Computed values

## AuCu II
r2SCAN results
energy above hull (E_hull): 0.0 meV atom⁻¹
energy of cohesion: 3.71 eV per atom
density of states at the Fermi level: 0.26 per eV per atom
bare Sommerfeld coefficient: 1.22 mJ/(mol K²)
D_calc: 14.87 g/cm^3
E_form (SOC): -0.066 eV per atom
measured: AuCu (AuCu I, P4/mmm): formation enthalpy = -17.9 kJ/mol (298 K); AuCu (tetra-auricupride, P4/mmm): density = 15.03 g/cm³

## Ca2Pt4Al3Sn [P-4m2]
r2SCAN results
energy above hull (E_hull): 61 meV atom⁻¹
energy of cohesion: 5.11 eV per atom
density of states at the Fermi level: 0.45 per eV per atom
bare Sommerfeld coefficient: 10.6 mJ/(mol K²)
D_calc: 9.01 g/cm^3
E_form (SOC): -0.990 eV per atom